DFT results

| Compound | Symmetry | Functional | Result |
|---|---|---|---|
| EuFe$_{2}$Se$_{4}$O$_{12}$ | P2/m | r2SCAN+U | energy above the convex hull 19 meV/atom; crystallographic density D$_{x}$ 4.78 g/cc |
| VPbCsI$_{6}$ | P1 | r2SCAN+U+rVV10 | energy above the convex hull 56 meV/atom; crystallographic density D$_{x}$ 5.28 g/cc; energy of formation including the spin-orbit interaction -0.832 eV atom⁻¹ |
| Cs2NiAs2 | Cmcm | r2SCAN+rVV10 | energy above the convex hull 0.0 meV/atom; E$_{coh}$ 3.08 eV atom⁻¹; crystallographic density D$_{x}$ 5.05 g/cc |
| Cr$_{4}$MnZnSe$_{8}$ | F$\bar{4}$3m | r2SCAN | energy above the convex hull 0.0 meV/atom; E$_{coh}$ 3.66 eV atom⁻¹; crystallographic density D$_{x}$ 5.36 g/cc |
| Cs$_{2}$Se$_{2}$O$_{5}$ | Cm | r2SCAN+rVV10 | energy above the convex hull 28 meV/atom; E$_{coh}$ 3.75 eV atom⁻¹; crystallographic density D$_{x}$ 4.46 g/cc |
| EuCa$_{3}$Br$_{8}$ | R$\bar{3}$m | r2SCAN+rVV10 | energy above the convex hull 21 meV/atom; E$_{coh}$ 4.03 eV atom⁻¹; crystallographic density D$_{x}$ 3.83 g/cc |
| SnAlCaH | P3m1 | r2SCAN | energy above the convex hull 13 meV/atom; E$_{coh}$ 3.26 eV atom⁻¹; crystallographic density D$_{x}$ 3.75 g/cc; energy of formation including the spin-orbit interaction -0.446 eV atom⁻¹ |
| CrMnLiO$_{4}$ | Imma | r2SCAN+U | energy above the convex hull 0.0 meV/atom; crystallographic density D$_{x}$ 4.30 g/cc |